DFT results

Formula; Space group; Functional; g(EF) [per eV per atom]
ScZr2Zn; I4/mmm; DFT-r2SCAN; 0.75
Sr2ScPt4Ge3; P-4m2; DFT-r2SCAN; 0.43
Ni2V8O15; C2/c; r2SCAN+U; 0.14
BaAgAs2; Cmcm; r2SCAN+rVV10; 0.32
LaRuZn2; Pnma; DFT-r2SCAN; 0.63
ZrMo3Fe8; P3m1; DFT-r2SCAN; 0.63
Mg3Au2Al; Ibam; DFT-r2SCAN; 0.32
ScAu5; Cmmm; DFT-r2SCAN; 0.35
LaRh3As; I4mm; DFT-r2SCAN; 0.54
ordered Ga0.3Al0.7; C2/m; DFT-r2SCAN; 0.36
Ti5Ru4Cu; P4/mmm; DFT-r2SCAN; 0.53
PdSnSe2; Pmn21; DFT-r2SCAN; 0.23